Calculated properties

CoAgGa2 [#38] by PBE => unit cell volume 136.7 Å³, number of formula units Z 2
La2AuZn [#123] by PBE => unit cell volume 107.5 Å³, number of atoms in the cell 4
V2Cr3Si [#131] by r2SCAN => unit cell volume (Z = 4) 288.7 Å³
RuN3O3Cl [P63mc] by r2SCAN+D3(BJ) => unit cell volume (Z = 2) 276.7 Å³
CoI2 (cobalt(II) iodide) [#137] by r2SCAN+rVV10 => unit cell volume 207.1 Å³, number of formula units Z 2, volume per atom 34.51 Å³
Cr3Si-type Mo3Al by PBEsol => unit cell volume (Z = 2) 119.1 Å³
BiSbO4 [Pnna] by HSE06 => unit cell volume (Z = 4) 322.3 Å³, volume per atom 13.43 Å³
PbSnSeTe [Amm2] by LDA => unit cell volume (Z = 2) 230.1 Å³
Sc4InB2N7 [#8] by PET-OMAD-S (machine-learned potential) => unit cell volume (Z = 2) 318.0 Å³
Cs2Ni3RhAs4 [#115] by PBE => unit cell volume 238.6 Å³, number of atoms in the cell 10, volume per atom 23.86 Å³
La2NiCuAs2 [#187] by OFR2 => unit cell volume (Z = 1) 123.4 Å³, volume per atom 20.57 Å³
RuPt2 [#164] by PET-OMAD-S (machine-learned potential) => unit cell volume 43.27 Å³, number of formula units Z 1, volume per atom 14.42 Å³